TiCl4 (titanium chloride) in P2/c by LDA -> unit cell volume (Z = 2) 221.2 Å³, volume per atom 22.12 Å³
Al1 Mg6 Na3 O24 P6 in R-3c by r²SCAN -> unit cell volume (hexagonal axes) 2383 Å³, number of atoms in the cell 240
intermetallic Ag2CuGa2 in I4mm by vdW-DF3-opt1 -> unit cell volume (Z = 2) 155.9 Å³
cubic Mo4GaSe8 by MACE-MPA-0 (machine-learned potential) -> unit cell volume 1092 Å³, number of atoms in the cell 52
C2 Ge1 Hf4 Zn1 in P-6m2 by r²SCAN -> unit cell volume (Z = 1) 128.5 Å³
MnFeNi6 in P4/mmm by MEAM (force field) -> unit cell volume (16 atoms) 180.2 Å³, volume per atom 11.26 Å³
rock-salt SrSe by r²SCAN -> unit cell volume (Z = 4) 247.6 Å³
ordered ZnSe0.5S0.5 in P-4m2 by PET-MAD-S 1.6 (machine-learned potential) -> unit cell volume 84.54 Å³, number of atoms in the cell 4
NaCu4Se3 in P4/mmm by PET-OMAD-S (machine-learned potential) -> unit cell volume 141.6 Å³, number of formula units Z 1
HfZrN2 (hafnium zirconium nitride) in P4/mmm by PET-MAD-S 1.6 (machine-learned potential) -> unit cell volume 47.57 Å³, number of formula units Z 1
Mg1 Mn1 O1 Se1 in Pm by MACE-MPA-0 (machine-learned potential) -> unit cell volume 63.49 Å³, number of formula units Z 1
intermetallic MnPt3Ni4 in P4/mmm by r²SCAN (remark: not the ground state; doubtful) -> unit cell volume 103.4 Å³, number of formula units Z 1, volume per atom 12.92 Å³
Hg3ReO6 (mercury rhenium oxide) in P-1 by r2SCAN+rVV10 -> unit cell volume 351.0 Å³, number of atoms in the cell 20, volume per atom 17.55 Å³
B2 K2 O13 S3 in C2 by r²SCAN -> unit cell volume (Z = 2) 540.4 Å³
Ti3Co2Si3 (titanium cobalt silicide) in Cmcm by r²SCAN -> unit cell volume (Z = 4) 430.4 Å³
CdMoF6 in R-3 by r²SCAN -> unit cell volume (hexagonal axes, Z = 3) 353.9 Å³